Li$_2$SrSnS$_4$ (I$\bar{4}$2m, tetragonal) | r²SCAN, for one domain at 0 K | absolute value of the piezoelectric charge constant d$_{33}$ along the c axis 0.0 pC/N
K$_2$SiO$_3$ (Cmcm, orthorhombic) | a symmetry test for piezoelectricity | absolute value of the piezoelectric charge constant d$_{33}$ along the c axis 0.0 pC/N | max. k_t² 0.0 % | maximum longitudinal piezoelectric coefficient d$_{33}$ 0.0 pC/N | highest longitudinal piezoelectric stress constant 0.00 C m⁻² | highest e$_{31}$,f of a substrate-clamped film 0.00 C m⁻² | maximum piezoelectric voltage constant g$_{33}$ 0 mV m/N
KI$_2$O$_5$F (P2$_1$, monoclinic) | r²SCAN+rVV10, for one domain at 0 K | absolute value of the piezoelectric charge constant d$_{33}$ along the c axis 0.0 pC/N
V$_2$O$_5$ (Pmc2$_1$, orthorhombic) | r²SCAN, for one domain at 0 K | absolute value of the piezoelectric charge constant d$_{33}$ along the c axis 34.3 pC/N
LiAlI4 (I-4) | r²SCAN+rVV10, for one domain at 0 K | absolute value of the piezoelectric charge constant d$_{33}$ along the c axis 0.0 pC/N
NaHoTi2O6 (Pm) | r²SCAN, for one domain at 0 K | absolute value of the piezoelectric charge constant d$_{33}$ along the c axis 12.4 pC/N
NaNbO3 (R3c) | r²SCAN, for one domain at 0 K | absolute value of the piezoelectric charge constant d$_{33}$ along the c axis 15.8 pC/N
Li$_2$MgBr$_4$ (I$\bar{4}$2m, tetragonal) | r²SCAN+rVV10, for one domain at 0 K | absolute value of the piezoelectric charge constant d$_{33}$ along the c axis 0.0 pC/N
Rb4Ta3SbO12 (R-3m) | a symmetry test for piezoelectricity | absolute value of the piezoelectric charge constant d$_{33}$ along the c axis 0.0 pC/N | max. k_t² 0.0 % | maximum longitudinal piezoelectric coefficient d$_{33}$ 0.0 pC/N | highest longitudinal piezoelectric stress constant 0.00 C m⁻² | highest e$_{31}$,f of a substrate-clamped film 0.00 C m⁻² | maximum piezoelectric voltage constant g$_{33}$ 0 mV m/N
Ca2MgTeO6 (R-3) | a symmetry test for piezoelectricity | absolute value of the piezoelectric charge constant d$_{33}$ along the c axis 0.0 pC/N | max. k_t² 0.0 % | maximum longitudinal piezoelectric coefficient d$_{33}$ 0.0 pC/N | highest longitudinal piezoelectric stress constant 0.00 C m⁻² | highest e$_{31}$,f of a substrate-clamped film 0.00 C m⁻² | maximum piezoelectric voltage constant g$_{33}$ 0 mV m/N
Zn$_2$(NH$_2$)F$_3$ (Pnma, orthorhombic) | a symmetry test for piezoelectricity | absolute value of the piezoelectric charge constant d$_{33}$ along the c axis 0.0 pC/N | max. k_t² 0.0 % | maximum longitudinal piezoelectric coefficient d$_{33}$ 0.0 pC/N | highest longitudinal piezoelectric stress constant 0.00 C m⁻² | highest e$_{31}$,f of a substrate-clamped film 0.00 C m⁻² | maximum piezoelectric voltage constant g$_{33}$ 0 mV m/N
BaZrGe$_3$O$_9$ (P$\bar{6}$c2, hexagonal) | r²SCAN, for one domain at 0 K | absolute value of the piezoelectric charge constant d$_{33}$ along the c axis 0.0 pC/N
Rb$_2$SiO$_3$ (Cmcm, orthorhombic) | a symmetry test for piezoelectricity | absolute value of the piezoelectric charge constant d$_{33}$ along the c axis 0.0 pC/N | max. k_t² 0.0 % | maximum longitudinal piezoelectric coefficient d$_{33}$ 0.0 pC/N | highest longitudinal piezoelectric stress constant 0.00 C m⁻² | highest e$_{31}$,f of a substrate-clamped film 0.00 C m⁻² | maximum piezoelectric voltage constant g$_{33}$ 0 mV m/N
NaMg$_4$(AsO$_4$)$_3$ (I$\bar{4}$2d, tetragonal) | r²SCAN, for one domain at 0 K | absolute value of the piezoelectric charge constant d$_{33}$ along the c axis 0.0 pC/N
Hf3GeO8 (P2) | r²SCAN, for one domain at 0 K | absolute value of the piezoelectric charge constant d$_{33}$ along the c axis 0.0 pC/N
β-Li$_3$VO$_4$ | r²SCAN, for one domain at 0 K | absolute value of the piezoelectric charge constant d$_{33}$ along the c axis 10.7 pC/N